DFT results

HSE06 predicts that the potassium indium bromide K$_{2}$InBr$_{5}$ (C2, monoclinic) has a cell volume of 667.7 Å³ and a number of atoms in the cell of 16.
MS1 gives the ruthenium platinum phosphide RuPtP (F-43m, cubic) a volume of the unit cell (Z = 4) of 170.4 Å³ and a volume per atom of 14.20 Å³.
r2SCAN+rVV10 gives the barium nickel fluoride BaNiF$_{6}$ (R-3m, rhombohedral) a cell volume (hexagonal axes) of 316.4 Å³, a number of atoms in the cell of 24 and a volume per atom of 13.18 Å³.
SevenNet-l3i5 (machine-learned potential) predicts that the cadmium manganese sulfide CdMn$_{2}$S$_{4}$ (Fd-3m, cubic) (remark: not the ground state) has a unit-cell volume (Z = 8) of 1139 Å³.
PBEsol predicts that the strontium calcium cobalt carbide SrCaCo$_{4}$C$_{4}$ (I422, tetragonal) has a unit cell volume of 295.3 Å³, a number of atoms in the cell of 20 and a volume per atom of 14.77 Å³.
PBEsol predicts that the tantalum titanium carbide TaTiC (P3m1, trigonal) has a unit-cell volume of 39.37 Å³ and a number of atoms in the cell of 3.
PBE0 predicts that the samarium chromium oxide SmCrO$_{3}$ (Pnma, orthorhombic) has a unit-cell volume of 224.8 Å³ and a number of formula units Z of 4.
PBE predicts that the lead zirconium titanium oxide Pb$_{2}$ZrTiO$_{6}$ (Amm2, orthorhombic) has a unit cell volume (20 atoms) of 281.3 Å³ and a volume per atom of 14.06 Å³.
r2SCAN+SOC predicts that the tungsten germanide W$_{3}$Ge (P4/mmm, tetragonal) has a cell volume of 61.93 Å³ and a number of formula units Z of 1.
MACE-MPA-0 (machine-learned potential) gives TaTiRu$_{2}$ intermetallic (P4/mmm, tetragonal) a unit cell volume of 60.61 Å³ and a number of formula units Z of 1.
rev-vdW-DF2 predicts that the magnesium cadmium zinc sulfide MgCdZn$_{2}$S$_{4}$ (I-4, tetragonal) has a unit cell volume of 349.6 Å³, a number of formula units Z of 2 and a volume per atom of 21.85 Å³.
PBEsol predicts that the lanthanum yttrium aluminum oxide LaYAl$_{2}$O$_{6}$ (P4/mmm, tetragonal) has a unit cell volume of 103.6 Å³, a number of formula units Z of 1 and a volume per atom of 10.36 Å³.
r2SCAN gives NaLiInGaS$_{4}$ (I-4, tetragonal) a cell volume V of 376.5 Å³, a number of formula units Z of 2 and a volume per atom of 23.53 Å³.
HSE06 predicts that GaB3N3As (R3m) has a unit cell volume (hexagonal axes) of 218.1 Å³, a number of formula units Z of 3 and a volume per atom of 9.087 Å³.
PBEsol predicts that SbVO4 (Cmc21) has a volume of the conventional unit cell of 298.5 Å³, a number of atoms in the cell of 24 and a volume per atom of 12.44 Å³.
PET-MAD-S 1.6 (machine-learned potential) gives Pd$_{6}$Pt$_{2}$GeSi$_{7}$ (Pm, monoclinic) a cell volume of 239.8 Å³ and a number of formula units Z of 1.
r2SCAN gives VHg intermetallic (P2$_{1}$/m, monoclinic) a unit cell volume of 71.84 Å³ and a number of formula units Z of 2.
r2SCAN predicts that CrMnAu$_{2}$ intermetallic (I-4m2, tetragonal) has a cell volume (8 atoms) of 129.2 Å³.
PBEsol gives the copper mercury indium selenide Cu$_{2}$HgIn$_{2}$Se$_{5}$ (Cm, monoclinic) a volume of the conventional unit cell of 499.4 Å³ and a number of formula units Z of 2.
r2SCAN gives the lanthanum aluminum carbide LaAl$_{3}$C$_{3}$ (Pnma, orthorhombic) a cell volume (Z = 4) of 376.3 Å³.
PBE predicts that NiRh2 (Immm) has a unit-cell volume (6 atoms) of 78.42 Å³.
r2SCAN predicts that the magnesium vanadium oxide Mg$_{2}$VO$_{4}$ (C2/m, monoclinic) has a cell volume V of 158.9 Å³ and a number of formula units Z of 2.
r2SCAN+rVV10 gives PbWS4 (P1) a volume of the unit cell of 133.5 Å³ and a number of formula units Z of 1.
r2SCAN gives Ru$_{3}$Rh$_{2}$Pt intermetallic (P3m1, trigonal) a unit-cell volume of 83.34 Å³ and a number of formula units Z of 1.